Simulation summary

| formula | space group | method | remark | result |
|---|---|---|---|---|
| trigonal Te(10-10)/trigonal Nd2O2Se(0001) heterointerface | - | r2SCAN+rVV10 with HSE06 band edges | 4f levels left out | valence band offset of Te with respect to Nd2O2Se 0.299 eV; conduction band offset of Te with respect to Nd2O2Se -2.27 eV |
| CoIrTe4 | P2/m | r2SCAN+rVV10 | - | Co-3d N(EF) per eV per Co atom 0.54; Ir-5d N(EF) per eV per Ir atom 0.41; Te-5s N(EF) per eV per Te atom 0.012; Te-5p N(EF) per eV per Te atom 0.49 |
| CsGdSeS | No. 186 | r2SCAN+rVV10 | - | nearest-neighbour Gd–S distance 2.81 Å; nearest-neighbour Gd–Se distance 2.90 Å; nearest-neighbour Cs–S distance 3.49 Å |
| Ra3Tc2O9 (radium technetium oxide) | No. 166 | DFT (r2SCAN) | - | Tc spin moment magnitude (with SOC) 0.48 μB; net spin magnetic moment including spin–orbit interaction 1.98 μB per formula unit |